Simulation summary

At the r²SCAN level, tetragonal Pt₂NiSn in I4/mmm shows a distance between the nearest platinum and nickel atoms of 2.75 Å and a distance between the nearest platinum and tin atoms of 2.75 Å.

According to r²SCAN, hexagonal Y₂CuAs₂ in P6₃/mmc has a distance between the nearest copper and arsenic atoms of 2.37 Å and a distance between the nearest yttrium and arsenic atoms of 2.85 Å.

According to r²SCAN, PrPtGa in Pnma has a distance between the nearest platinum and gallium atoms of 2.64 Å and a distance between the nearest praseodymium and platinum atoms of 3.00 Å.

According to r2SCAN+U, Na3UO4 in P2/c has a distance between the nearest uranium and oxygen atoms of 2.07 Å and a distance between the nearest sodium and oxygen atoms of 2.36 Å.

According to r²SCAN, tetragonal CaAu₂Sn₂ in P4/nmm has a distance between the nearest gold and tin atoms of 2.63 Å and a distance between the nearest calcium and tin atoms of 3.45 Å.

At the r2SCAN+rVV10 level, orthorhombic ordered MgTe₀.₇₅S₀.₂₅ in Pmm2 shows a distance between the nearest magnesium and sulfur atoms of 2.47 Å and a distance between the nearest magnesium and tellurium atoms of 2.76 Å.

At the r2SCAN+rVV10 level, KAmGeS4 in P21 shows a distance between the nearest germanium and sulfur atoms of 2.18 Å, a distance between the nearest americium and sulfur atoms of 2.83 Å and a distance between the nearest potassium and sulfur atoms of 3.19 Å.

At the r²SCAN level, hexagonal La₃LuBeS₇ in P6₃ shows a distance between the nearest beryllium and sulfur atoms of 2.14 Å, a distance between the nearest lutetium and sulfur atoms of 2.63 Å and a distance between the nearest lanthanum and sulfur atoms of 2.78 Å.

According to r2SCAN+rVV10, monoclinic Tl₂LaYSe₄ in P2/m has a distance between the nearest yttrium and selenium atoms of 2.88 Å, a distance between the nearest lanthanum and selenium atoms of 2.99 Å and a distance between the nearest thallium and selenium atoms of 3.27 Å.

At the r2SCAN+rVV10 level, Tl2NdTbSe4 in P2/m shows a distance between the nearest terbium and selenium atoms of 2.88 Å, a distance between the nearest neodymium and selenium atoms of 2.95 Å and a distance between the nearest thallium and selenium atoms of 3.27 Å.

According to r²SCAN, monoclinic Ba(ClO₃)₂·H₂O in C2/c has a distance between the nearest hydrogen and oxygen atoms of 0.97 Å, a distance between the nearest chlorine and oxygen atoms of 1.49 Å and a distance between the nearest barium and oxygen atoms of 2.70 Å.

At the r²SCAN level, Y3Ni2PtIn3 in P-62m shows a distance between the nearest nickel and indium atoms of 2.77 Å, a distance between the nearest platinum and indium atoms of 2.78 Å and a distance between the nearest yttrium and nickel atoms of 2.98 Å.